Simulation summary

crystal; symmetry; functional; result
CuSe2 (001)/cubic ZrO2 (111), fit 3; -; r²SCAN+rVV10; "shortest distance across 1.97 Å; interface dipole 0.0785 eV"
Bi12 Ir1 O28 Re1 Ta2; P1; HSE06; formation energy -1.4 eV/atom